Simulation summary

Task: estimate the HSE06 hybrid DFT result for Mg2AlNbO6 (Fm-3m).
Answer: conventional cell volume (40 atoms) 428.3 Å³

Task: estimate the r2SCAN+rVV10 result for Pb4O(BO3)(PO4) (P21/c).
Answer: unit cell volume (Z = 4) 836.1 Å³

Q: What does r2SCAN+rVV10 give for GePBr₇ (R3m)?
A: The cell volume (hexagonal axes, Z = 3) is 1001 Å³ and the volume per atom is 37.07 Å³.

Task: estimate the r2SCAN meta-GGA result for Hf₂Zr₂TiC₃N₂ (C2/m).
Answer: cell volume (20 atoms) 238.6 Å³ and volume per atom 11.93 Å³

Task: estimate the r2SCAN meta-GGA result for CaPd3Ga2 (P6/mmm).
Answer: cell volume 106.7 Å³, number of atoms in the cell 6 and volume per atom 17.78 Å³

Q: What does r2SCAN meta-GGA give for TiCu2P2 (P63/mmc)?
A: The unit cell volume (Z = 2) is 143.4 Å³.

Q: What does HSE06+D3 give for MgCd2ZnTe4 (I-4)?
A: The unit cell volume is 504.0 Å³, the number of atoms in the cell is 16 and the volume per atom is 31.50 Å³.

Task: estimate the GFN1-xTB (tight binding) result for Nb3S (Pm-3n).
Answer: cell volume 150.3 Å³, number of atoms in the cell 8 and volume per atom 18.78 Å³

Task: estimate the r2SCAN+rVV10 result for NaInTe2 (I-42d).
Answer: volume of the conventional unit cell (16 atoms) 595.5 Å³

Q: What does r2SCAN+rVV10 give for La₃AsSe₃ (R3c)?
A: The unit cell volume (hexagonal axes) is 1121 Å³, the number of formula units Z is 6 and the volume per atom is 26.70 Å³.

Task: estimate the HISS result for CaRuIrAs₂ (I4̄m2).
Answer: conventional cell volume (Z = 2) 184.9 Å³ and volume per atom 18.49 Å³

Q: What does DFT (PBE) give for TiAlSi₂ (I4/mmm)?
A: The cell volume is 115.1 Å³ and the number of formula units Z is 2.